Computed values

Compound  Space group  Theory  Result
Si2Bi2Se  Cm  r2SCAN+rVV10  unit cell volume (Z = 28) 4026 Å³; volume per atom 28.76 Å³
SrCu₄As₂  R-3m, #166  r2SCAN  unit cell volume (hexagonal axes) 353.4 Å³; number of atoms in the cell 21
Cs₁₀Sn₄Te₃  I-42m, #121  r2SCAN+rVV10  unit-cell volume (Z = 2) 1636 Å³
spinel ZnAl₂S₄  -  r2SCAN  cell volume 1005 Å³; number of formula units Z 8
Mg₂Ag₅Al  Pbam, #55  r2SCAN  cell volume (16 atoms) 274.9 Å³
SrZrTeO₆  P312, #149  PBEsol  volume of the conventional unit cell (Z = 1) 133.3 Å³
CaAlSiO4F  C2/c  PBEsol+D3  volume of the conventional unit cell (Z = 4) 340.3 Å³
ScAuGe  P6₃mc, #186  r2SCAN  unit cell volume 111.9 Å³; number of atoms in the cell 6
YCuSi  P4/nmm, #129  HSE06  volume of the unit cell (Z = 2) 111.1 Å³
η-AuSn4  Ccce  HISS+SOC  conventional cell volume (20 atoms) 498.7 Å³
ScPS₄  P-1, #2  PET-OMAD-S+D3(BJ) (machine-learned potential)  cell volume V (12 atoms) 237.8 Å³
Ni₂CuSb  I4/mmm, #139  r2SCAN  volume of the conventional unit cell (Z = 2) 104.0 Å³